{"formula": "monoclinic RbCsK3F5", "sg": "Cm", "xc": "DFT (r2SCAN)", "unit cell volume [Å³]": 422.7, "number of formula units Z": 2, "volume per atom [Å³]": 21.13}
{"formula": "LiSi2Sb3", "sg": "Imm2", "xc": "DFT-PBEsol", "volume of the unit cell [Å³]": 329.0, "number of formula units Z": 2}
{"formula": "orthorhombic LaAgCuZn3", "sg": "Amm2", "xc": "DFT (r2SCAN)", "volume of the conventional unit cell [Å³]": 216.6, "number of formula units Z": 2}
{"formula": "trigonal Cu2AlRhO4", "sg": "P-3m1", "xc": "r²SCAN+U", "unit cell volume [Å³]": 86.56, "number of atoms in the cell": 8, "volume per atom [Å³]": 10.82}
{"formula": "cubic LiRh2Sn", "sg": "Fm-3m", "xc": "RPBE", "unit-cell volume [Å³]": 243.5, "number of formula units Z": 4}
{"formula": "trigonal Sb3TeSe2", "sg": "P-3m1", "xc": "PBE+D3(BJ)", "unit cell volume [Å³]": 337.0, "number of formula units Z": 2}
{"formula": "trigonal AgCuF6", "sg": "P312", "xc": "DFT-PBEsol", "unit cell volume (8 atoms) [Å³]": 96.07}
{"formula": "tetragonal ZrSeN2S", "sg": "I-4m2", "xc": "DFT (LDA)", "unit cell volume (10 atoms) [Å³]": 153.8}